AgCuF6 (R-3)
functional: r2SCAN
band gap pressure coefficient: 29.3 meV/GPa
calculated dE_g/d ln V: -0.81 eV
calculated rate of change of the minimum vertical gap with the natural logarithm of volume: -0.28 eV
d(log moment)/d(log volume): -0.62
bulk modulus (K): 27.6 GPa

SnY2CaN (P4/mmm)
functional: r2SCAN
reflectance (λ = 450 nm): 37 %
reflectance (λ = 550 nm): 34 %
reflectance (λ = 633 nm): 35 %
reflectance (λ = 650 nm): 35 %

AlZn2CuTe4 (I-42m)
functional: r2SCAN
bulk modulus B0: 53 GPa

KNa2LiBr4 (Cmcm)
functional: r2SCAN+rVV10
DOS effective mass md* of the conduction band: 0.36 m_e
effective density of states in the conduction band at 300 K: 5.4e+18 per cm³
energy offset of the second conduction band from the first: 0.89 eV
mh: 3.6 m_e
DOS effective mass m*_DOS (holes): 3.4 m_e
valence band effective density of states Nv at 300 K: 1.6e+20 per cm³

BiBa6Te2I3 (C2/m)
functional: r2SCAN+rVV10
number of electrons in occupied 5s states per Te atom: 1.8
mean energy of the filled tellurium 5s states measured from the Fermi level: -11.81 eV
number of electrons in occupied 5p states per Te atom: 5.4
mean energy of the filled tellurium 5p states measured from the Fermi level: -3.57 eV
number of electrons in occupied 5p states per I atom: 5.7
mean energy of the filled iodine 5p states measured from the Fermi level: -5.54 eV

Sc2SrTe4 (Pnma)
functional: r2SCAN+rVV10
me*: 0.58 m_e

K4AsH (C2/c)
functional: r2SCAN+rVV10
convex hull distance ΔE_hull: 65 meV/atom
E_coh: 1.87 eV per atom
crystallographic density Dx: 1.78 g/cc

PaHI2 (P63/mmc)
functional: HSE06
calculated band gap Eg: 0.38 eV

Sc2In3 (Fdd2)
functional: r2SCAN
elastic tensor component C44: 38.0 GPa
elastic tensor component C55: 41.1 GPa
elastic tensor component C66: 18.7 GPa

Na2HgS2O8 (C2/c)
functional: r2SCAN
hole effective mass at 11 degrees from the crystallographic a direction: 1.1 m_e
hole effective mass along the b axis: 2.5 m_e
hole effective mass at 11° from the normal to the ab plane: 8.9 m_e

ZnMg2Sc (Cmcm)
functional: r2SCAN
Mg quadrupolar coupling constant CQ (absolute value): 3.87 MHz
highest nuclear quadrupole resonance frequency of magnesium: 1.07 MHz
main component Vzz of the EFG tensor at Zn: 2.87 ×10²¹ V/m²
Zn quadrupolar asymmetry parameter ηQ: 0.34
Zn quadrupolar coupling constant CQ (absolute value): 8.45 MHz
highest nuclear quadrupole resonance frequency of zinc: 2.48 MHz

Mg2Cs2Te3 (C2/m)
functional: r2SCAN+rVV10
convex hull distance ΔE_hull: 37 meV/atom
E_coh: 3.03 eV per atom
crystallographic density Dx: 4.14 g/cc
spin-orbit-corrected formation energy per atom: -1.206 eV per atom

wurtzite GaN, substitutional F on the N site next to substitutional Ca on the Ga site
functional: HSE06
E_bind for (Ca_Ga–F_N)^• from Ca_Ga′ + F_N^•• (isolated defects minus complex): 1.91 eV
E_bind for (Ca_Ga–F_N)′ from Ca_Ga′ + F_N^× (isolated defects minus complex): 1.05 eV

WCs2O2S2 (C2/c), (001) biaxial strain, ε = -2.25%
functional: r2SCAN
low-frequency dielectric constant: 5.7

amorphous Hf18.18Si18.18N18.18O45.45 (at.%), interstitial Ag atom, average over sites
functional: HSE06
remark: this method missed its lab check in oxides; a learned potential made the glass; only 2 of 6 sites gave a value
E_CBM − ε_vert(+2→+3): 5.32 eV
ε_vert(+2→+1) − E_VBM: 1.75 eV
E_CBM − ε_vert(+2→+1): 2.47 eV

GaSbSeTe2 (Cm)
functional: LDA
average DOS within approximately ±0.4 eV of the Fermi level: 0.265 states/eV per atom